First-principles data

| formula | symmetry | theory | result |
|---|---|---|---|
| TaRe<sub>2</sub> | I4/mmm, #139 | GGA-PBE | cell volume V (6 atoms) 95.11 Å³; volume per atom 15.85 Å³ |
| BaCaSn<sub>2</sub>O<sub>6</sub> | P4/mmm, #123 | rigid-ion Morse (force field) | cell volume V 134.8 Å³; number of formula units Z 1; volume per atom 13.48 Å³ |
| La<sub>2</sub>SeF<sub>4</sub> | R-3m, #166 | r²SCAN | cell volume V (hexagonal axes) 353.6 Å³; number of formula units Z 3 |
| NaInSe<sub>2</sub> | R-3m, #166 | r²SCAN | cell volume V (hexagonal axes) 287.9 Å³; number of atoms in the cell 12 |
| Ni<sub>6</sub>ZnCd | P-6m2, #187 | PET-OMat-S (machine-learned potential) | cell volume V (8 atoms) 97.65 Å³; volume per atom 12.21 Å³ |
| Nb2TiO6 | P-3m1 | SevenNet-0 (machine-learned potential) | cell volume V 91.67 Å³; number of atoms in the cell 9 |
| Sr<sub>2</sub>GaMoO<sub>6</sub> | I4/m, #87 | r²SCAN+U | cell volume V (Z = 2) 242.2 Å³ |
| MnZnPI | Cm, #8 | GGA-PBE | cell volume V 211.8 Å³; number of formula units Z 2 |
| S | P3<sub>1</sub>21, #152 | PBE+D3(BJ) | cell volume V 69.95 Å³; number of atoms in the cell 3 |
| AgTa<sub>2</sub>Te<sub>4</sub> | Pm, #6 | r²SCAN+rVV10 | cell volume V (Z = 1) 179.6 Å³ |
| MgSnO<sub>3</sub> | Pnma, #62 | HSE | cell volume V 218.2 Å³; number of atoms in the cell 20 |
| Ir<sub>2</sub>InCd | P4/mmm, #123 | AM05 | cell volume V (4 atoms) 65.27 Å³ |
| Y<sub>3</sub>GeSe<sub>2</sub> | Immm, #71 | r²SCAN | cell volume V 295.4 Å³; number of atoms in the cell 12; volume per atom 24.62 Å³ |
| Sr<sub>2</sub>CaSbCl<sub>3</sub> | P4/mmm, #123 | GGA-PBEsol | cell volume V (7 atoms) 228.6 Å³ |
| In2B2P3Sb | R3m | PET-MAD-S 1.6 (machine-learned potential) | cell volume V (hexagonal axes, Z = 3) 481.6 Å³; volume per atom 20.07 Å³ |
| TaTe<sub>5</sub> | Cmcm, #63 | r²SCAN+rVV10 | cell volume V 759.4 Å³; number of formula units Z 4 |
| C6H8CuIN2 | P21/c | r²SCAN+rVV10 | cell volume V (72 atoms) 779.8 Å³ |
| TiO2 | C2/m | r²SCAN | cell volume V (Z = 52) 2076 Å³ |
| CsCl-type CsF | - | GGA-PBEsol | cell volume V (Z = 1) 46.30 Å³ |
| HfVF<sub>6</sub> | Fm-3m, #225 | GGA-PBE | cell volume V 549.8 Å³; number of atoms in the cell 32; volume per atom 17.18 Å³ |
| Sr<sub>2</sub>Mg<sub>2</sub>Zn<sub>2</sub>Si<sub>3</sub>Ge | C2, #5 | HSE03 | cell volume V 423.1 Å³; number of formula units Z 2 |
| V<sub>3</sub>Cr | P4/mmm, #123 | GGA-PBEsol | cell volume V (4 atoms) 49.71 Å³ |
| SrAu2Al2 | P4/nmm | r²SCAN | cell volume V (Z = 2) 212.3 Å³ |
| La<sub>2</sub>RhSi<sub>2</sub> | C2/m, #12 | r²SCAN | cell volume V (Z = 4) 467.6 Å³; volume per atom 23.38 Å³ |
| RbGaHf<sub>2</sub>O<sub>6</sub> | P4/mmm, #123 | GGA-PBEsol | cell volume V (10 atoms) 143.4 Å³; volume per atom 14.34 Å³ |
| NaAgZnF<sub>4</sub> | Imma, #74 | r²SCAN | cell volume V (28 atoms) 395.9 Å³; volume per atom 14.14 Å³ |
| CoNi<sub>3</sub>Cu<sub>4</sub> | Cmm2, #35 | r²SCAN+rVV10 | cell volume V 174.1 Å³; number of formula units Z 2 |
| K2NaTiOF5 | I4mm | GGA-PBEsol | cell volume V (20 atoms) 288.7 Å³ |
| Li<sub>2</sub>TaNbIr<sub>2</sub>Al<sub>2</sub> | P-4m2, #115 | r²SCAN | cell volume V 115.4 Å³; number of formula units Z 1 |
| FeCo4 | I4/m | MEAM (force field) | cell volume V 112.7 Å³; number of atoms in the cell 10 |
| Ba<sub>3</sub>In | P6<sub>3</sub>/m, #176 | r²SCAN | cell volume V (8 atoms) 387.8 Å³; volume per atom 48.47 Å³ |
| CaLaCr<sub>2</sub>O<sub>6</sub> | Pmn2<sub>1</sub>, #31 | r²SCAN+U | cell volume V (Z = 2) 223.0 Å³ |